La5N4F (Immm) by r2SCAN => real part of the dielectric function at 633 nm 2.1, ε<sub>2</sub> at 633 nm 0.90
CoPd4Au (Pmmm) by r2SCAN => real part of the dielectric function at 633 nm -14, ε<sub>2</sub> at 633 nm 21
Al<sub>3</sub>AuHf<sub>3</sub>Ir<sub>2</sub> (P-62m) by r2SCAN => real part of the dielectric function at 633 nm 2.5, ε<sub>2</sub> at 633 nm 28
Cu2SbTe (P-6m2) by r2SCAN => real part of the dielectric function at 633 nm -17, ε<sub>2</sub> at 633 nm 14
Ba<sub>6</sub>Br<sub>3</sub>PSe<sub>2</sub> (C2/m) by r2SCAN+rVV10 => real part of the dielectric function at 633 nm 2.4, ε<sub>2</sub> at 633 nm 0.31
FeGe<sub>3</sub>Mn<sub>2</sub> (Cmmm) by r2SCAN => real part of the dielectric function at 633 nm 5.4, ε<sub>2</sub> at 633 nm 24
Nb<sub>2</sub>Ta (Cmmm) by r2SCAN => real part of the dielectric function at 633 nm -2.5, ε<sub>2</sub> at 633 nm 13
Au<sub>2</sub>In<sub>4</sub>Pd<sub>3</sub> (C2/m) by r2SCAN => real part of the dielectric function at 633 nm -13, ε<sub>2</sub> at 633 nm 16